Compound; Space group; System; Theory; Remark; Formation energy with Fermi level in mid gap [eV]
MgHgCd2Se4; I-42m; Li_Hg, in the growth that favours it most; r2SCAN+rVV10 with HSE06 band edges; -; 0.39
anatase TiO2; I4_1/amd; Pb_Ti, in the growth that favours it most; r2SCAN with HSE06 band edges; -; 2.17
WMoS4; P-3m1; S_Mo, in the growth that favours it most; r2SCAN+rVV10 with HSE06 band edges; further charges may be stable; 3.44
C15H13ClN2O2S; P-1; v_H, site 2i at 0.37 0.48 0.38, in equilibrium with the phases into which the crystal would decompose; r2SCAN+rVV10 with HSE06 band edges; further charges may be stable; 1.58
Ba3Y2O6; I4/mmm; Y_Ba, site 2a at 0 0 0, in the growth that favours it most; r2SCAN with HSE06 band edges; further charges may be stable; -1.00
GaAl2P3; Cc; C on P's site, site 4a at 0.38 0.25 0.63, in the growth that favours it most; r2SCAN with HSE06 band edges; -; 1.17
NaTa3O8; Ibam; O_i, in the growth that favours it most; r2SCAN with HSE06 band edges; -; 2.60
InAlTe3; Cc; Te_In, in the growth that favours it most; r2SCAN+rVV10 with HSE06 band edges; further charges may be stable; 0.97
InGaAs2; I-42d; In on Ga's site, in the growth that favours it most; r2SCAN+rVV10 with HSE06 band edges; -; 0.08
CaCN2; R-3m; Li_Ca, in the growth that favours it most; r2SCAN with HSE06 band edges; further charges may be stable; 1.39
AgIn2AsS2; I-4m2; In_Ag, in the growth that favours it most; r2SCAN+rVV10 with HSE06 band edges; further charges may be stable; -0.22
AgGaSiS4; I-4; v_Si, in the growth that favours it most; r2SCAN with HSE06 band edges; further charges may be stable; 2.16
BaPr2Sc2O7; P4_2/mnm; v_Sc, in the growth that favours it most; r2SCAN with HSE06 band edges; -; 1.65
chalcopyrite ZnSiP2; -; v_Si, in the growth that favours it most; r2SCAN with HSE06 band edges; further charges may be stable; 2.55
beta-Ca3N2; -; La_Ca, in the growth that favours it most; r2SCAN with HSE06 band edges; further charges may be stable; -0.30
La3ZnGaSe7; P6_3; Mg_Ga, in the growth that favours it most; r2SCAN+rVV10 with HSE06 band edges; further charges may be stable; 0.70
Cu2AlBS4; I-4; Mg_Cu, site 2c at 0 0.5 0.25, in the growth that favours it most; r2SCAN with HSE06 band edges; further charges may be stable; 1.45
Ge3SeS2; P2_1/m; F_S, site 2e at 0.95 0.25 0.61, in the growth that favours it most; r2SCAN+rVV10 with HSE06 band edges; -; 1.15
As2Se3; C2/m; F_Se, site 4i at 0.27 0 0.33, in the growth that favours it most; r2SCAN+rVV10 with HSE06 band edges; -; 0.73
CuZn2AlS4; I-42m; S vacancy, in the growth that favours it most; r2SCAN with HSE06 band edges; -; 2.53
YZn3N3; P6_3/mmc; Cr_Zn, site 4f at 1/3 2/3 0.63, in equilibrium with the phases into which the crystal would decompose; r2SCAN with HSE06 band edges; -; 1.43
2H-SnS2; -; S_i, in the growth that favours it most; r2SCAN+rVV10 with HSE06 band edges; -; 1.38
Sm2Ti2O5S2; I4/mmm, No. 139; substitutional Mg impurity at the Sm site, optimal growth conditions for forming the defect; r2SCAN with HSE06 band edges; further charges may be stable; 1.35
BeCN2; I-4m2; O on N's site, in equilibrium with the phases into which the crystal would decompose; r2SCAN with HSE06 band edges; -; 2.93
Tl2HfSe3; P2_1/m; As_Se, site 2e at 0.69 0.25 0.01, in the growth that favours it most; r2SCAN+rVV10 with HSE06 band edges; -; 0.19
RbNa2BO3; Pmmn; Cr on Na's site, in the growth that favours it most; r2SCAN with HSE06 band edges; -; 1.14
LaNbO4; I4_1/a; N_O, in the growth that favours it most; r2SCAN with HSE06 band edges; further charges may be stable; 1.77
rhombohedral BaTiO3; -; v_Ba, in the growth that favours it most; r2SCAN with HSE06 band edges; -; 1.40
AgZn3GaS5; P1; v_Ga, site 1a at 0.01 0.19 0.6, in the growth that favours it most; r2SCAN with HSE06 band edges; further charges may be stable; 1.94
MgBeSn2P4; I-4; Sb_Sn, site 2b at 0 0 0.5, in the growth that favours it most; r2SCAN with HSE06 band edges; -; 1.05
berlinite (AlPO4); -; H_i, in the growth that favours it most; r2SCAN with HSE06 band edges; -; 1.92
AgMg2GaS4; I-42m; Zn_Ga, in the growth that favours it most; r2SCAN with HSE06 band edges; further charges may be stable; 0.33